At the r2SCAN level, AuNi₃La₂As₄ (space group P4̄m2) shows a ⟨V_Bader⟩(La) of 20.7 Å3, a ⟨V_Bader⟩(Ni) of 13.4 Å3, a ⟨V_Bader⟩(Au) of 20.6 Å3 and a ⟨V_Bader⟩(As) of 19.6 Å3.
At the r2SCAN level, Zr₄N₃ (space group I4/mmm) shows a wavelength at the reflectance minimum of 490 nm and a reflectance at the local minimum of the reflection spectrum of 48 %.
At the r2SCAN level, Y₇S (space group Cmcm) shows a cell volume per atom of 29.9 Å³ per atom.
At the r²SCAN with HSE06 band edges level, Sm on Ag's site in Ag5(PO4)Se (space group P4/nmm) (site 2c at 0.25 0.25 0.03, in the growth that favours it most) (remark: further charges may be stable) shows an energy of formation for net charge +2 with the electron chemical potential at the VBM of 1.90 eV, an energy of formation for net charge +1 with the electron chemical potential at the VBM of 3.16 eV and an energy of formation for net charge 0 with the electron chemical potential at the VBM of 4.49 eV.
At the r²SCAN+rVV10 level, C₇H₁₅ClN₂O (space group P2₁) shows a 2p-projected electron count per C site in the occupied bands of 2.9, an occupied C 2p band center relative to the valence band maximum of -4.76 eV, a 1s-projected electron count per H site in the occupied bands of 0.6, an occupied H 1s band center relative to the valence band maximum of -4.91 eV, a 2p-projected electron count per O site in the occupied bands of 4.8 and an occupied O 2p band center relative to the valence band maximum of -3.13 eV.
According to r2SCAN, CaCs₂S₂O₈ (space group R3̄m) (remark: doubtful: two programs disagree under PBEsol) has a length of lattice vector c of 23.48 Å.
According to r2SCAN, Y2TiIr4Ge3 (space group P-4m2) has a bare plasma frequency ω_pl of 2.81 eV, an rms Fermi velocity ⟨v_F²⟩^(1/2) of 3.32 ×10⁵ m/s, a ρλ of 22.0 ×10⁻¹⁶ Ω m², a lowest free-carrier plasma energy of 1.86 eV, a largest intraband plasma frequency of 3.19 eV and a product of resistivity and electron mean free path along the most favourable axis of 17.4 ×10⁻¹⁶ Ω m².
According to PBEsol, NiPdMn (space group C2/m) (at 5 GPa) has a near-Fermi-level density of states (DOS, window half-width ≈ 0.2 eV) of 0.997 states/eV per atom, a spin polarisation in the vicinity of the Fermi level of 9.28 % and a maximum spin magnetic moment on a single atom of 3.409 μ_B.
According to r2SCAN, Tl₃Sm₅ (space group I4/mcm) has a density ρ of 9.48 g/cm³.
According to r2SCAN, Ga₂PtSr₂ (space group C2/m) has a formation energy of -0.71 eV per atom.
At the r2SCAN level, Sc4MgZn5 (space group P4/mmm) shows a product of resistivity and electron mean free path along the least favourable axis of 20.6 ×10⁻¹⁶ Ω m².
According to r²SCAN+rVV10 shifted to the HSE06 gap, C₈H₆Cl₄CuN₄ (space group P2₁/c) has a photon energy at which the direct absorption coefficient reaches 1 μm⁻¹ of 3.39 eV, a calculated absorption edge offset above E_g of 0.09 eV, a photon energy at which the direct absorption coefficient reaches 10 μm⁻¹ of 5.13 eV, an α_direct at λ = 589 nm of 0.00 per μm and a η_max of an ideal 0.5 μm thick solar cell (direct transitions only) of 1.2 %.
According to r2SCAN, Pt5Ag3 (space group C2/m) has a lightness (L*) of 85, a colour parameter a* of 1, a b* (CIELAB color) of 5 and a chroma in the CIE L*a*b* colour space of 5.
According to r2SCAN, monoclinic copper germanium sulphide has a ⟨V_Bader⟩(Cu) of 13.5 Å3, a ⟨V_Bader⟩(Ge) of 13.7 Å3 and a ⟨V_Bader⟩(S) of 23.0 Å3.
According to HSE06, TbNd₂Na₃Se₆ (space group C2/m) (remark: 4f levels left out) has a calculated band gap of 2.54 eV.
According to PBEsol, Lu2Si2O7 (space group C2/m) (+3% biaxial strain in the (100) plane) has a min. optical phonon freq. at Γ (imag. as negative) of 90.65 cm⁻¹, an ε_∞ (isotropic average) of 3.309 and a mean long-wavelength refractive index of 1.819. In experiments on Lu2Si2O7 (C2/m), the refractive index is 1.74 (Ce-doped).
According to r²SCAN with HSE06 band edges, a Si-on-Cu antisite (Si_Cu) in Cu₂SiSeS₂ (space group Imm2) (remark: further charges may be stable) has a 0–0 transition energy for hole capture starting from charge state 0 of 1.04 eV, a reorganization energy for hole capture by the q = 0 defect of 0.35 eV, an average phonon energy for hole capture in charge state 0 of 25 meV, a lower-bound estimate of the Huang–Rhys parameter S for hole trapping in charge state 0 of 14.3, a classical barrier ΔE_b for non-radiative hole capture in the 0 charge state of 0.34 eV and an emission peak energy for radiative hole capture in charge state 0 of 0.69 eV.
At the r2SCAN level, RuGaCa₂O₆ (space group P2₁/c) shows a ⟨V_Bader⟩(Ca) of 11.1 Å3, a ⟨V_Bader⟩(Ga) of 6.8 Å3, a ⟨V_Bader⟩(Ru) of 9.7 Å3 and a ⟨V_Bader⟩(O) of 12.1 Å3.
At the r2SCAN level, Mg2TiPd8 (space group C2/m) shows a magnitude of the Ti quadrupole coupling constant of 5.69 MHz and a Ti NQR frequency ν_NQR (highest line) of 1.21 MHz.
According to r²SCAN+rVV10 shifted to the HSE06 gap, ThCeCa₂P₄ (space group P2/m) has a static index of refraction (electronic only) of 3.63, an electronic contribution to the dielectric constant of 13.2, an optical constant n at 589 nm of 3.13, an optical anisotropy Δn in the long-wavelength limit of 0.331, a 589 nm birefringence of 0.109 and a photon energy at which the direct absorption coefficient reaches 1 μm⁻¹ of 1.12 eV.
At the r2SCAN level, Cu2CdGeTe4 (space group I-42m) (+2.4% biaxial strain in the (001) plane, other dimensions held) shows an elastic strain energy of 10.47 meV atom⁻¹ and a mean in-plane stress (negative in compression) of 2.398 GPa.
According to r2SCAN, GaLaOSe₂ (space group Pca2₁) (at 600 K) has a median speed of heat-carrying phonons along the highest-κ direction of 1.5 km s⁻¹ and a median relaxation time τ of the heat carriers in the direction of maximum thermal conductivity of 7.6 ps.
According to HSE06, In₂BiLaSe₄ (space group P2/m) has a calculated band gap of 0.26 eV.
At the r2SCAN level, MnYSi (space group P4/nmm) shows a bulk modulus K of 86 GPa.
According to r²SCAN+rVV10, a P3̄m1 Zr₅Te₆(112̄0)/P2₁/m Nb₂Se₃(101̄) junction has an interface separation energy of 1.11 J/m2, a shortest interatomic distance across the interface of 2.71 Å and a ΔΦ (Zr₅Te₆ relative to Nb₂Se₃) of -1.18 eV.
At the r²SCAN shifted to the HSE06 gap level, orthorhombic erbium ultraphosphate (remark: 4f levels left out) shows a photon energy at which the direct absorption coefficient reaches 1 μm⁻¹ of 8.25 eV, a calculated absorption edge offset above E_g of 0.58 eV, a photon energy at which the direct absorption coefficient reaches 10 μm⁻¹ of 8.92 eV, an α_direct at λ = 589 nm of 0.00 per μm and a η_max of an ideal 0.5 μm thick solar cell (direct transitions only) of 0.0 %.
At the r2SCAN level, Fe₂Zr₁₃ (space group P1̄) shows a bulk modulus K of 92 GPa.
At the r2SCAN level, RhMg₂Ge₂ (space group C2/m) shows a bandwidth of hyperbolic dispersion of 0.00 eV and a mean imaginary dielectric constant ε₂ due to interband transitions at wavelengths of 800 to 2500 nm of 29.
At the r2SCAN level, Al₃ScLa₂ (space group R3̄m) shows a stiffness coefficient c11 of 110 GPa, a stiffness coefficient c12 of 18.8 GPa, a stiffness coefficient c13 of 40.3 GPa, a stiffness coefficient c33 of 138 GPa, a stiffness coefficient c44 of 49.8 GPa and a stiffness coefficient c14 of 4.0 GPa.
At the r2SCAN level, Zn₂PO₄F (space group C2/c) shows a modulus of rigidity (G) of 48.0 GPa, a Young's modulus E of 129 GPa, a transverse contraction ratio of 0.34, a density ρ of 4.63 g/cm³, a bulk modulus of elasticity of 132 GPa and a universal anisotropy index (5G_V/G_R + K_V/K_R − 6) of 0.29.
At the r²SCAN with HSE06 band edges level, YCu5 on InGaAs2(001) (remark: this method failed its lab check) shows a Schottky barrier to the conduction band of -0.44 eV and a Schottky barrier to the valence band of 0.95 eV.
According to r2SCAN, Sn₂Mg₆Ge (space group Immm) has a 5s-projected electron count per Sn site in the occupied bands of 1.7, an occupied Sn 5s band center relative to the valence band maximum of -7.80 eV, a 5p-projected electron count per Sn site in the occupied bands of 4.7, an occupied Sn 5p band center relative to the valence band maximum of -2.36 eV, a 4s-projected electron count per Ge site in the occupied bands of 1.7 and an occupied Ge 4s band center relative to the valence band maximum of -8.80 eV.